- tetragonal Sc₄Bi₂O in #139, (0 0 1) surface plane, Sc-terminated, with Bi beneath: r2SCAN surface energy per unit area 0.52 J m-2
- hexagonal ordered Ta₀.₂₅Nb₀.₇₅N in #174, (123̄0) surface plane: r2SCAN surface energy per unit area 2.96 J m-2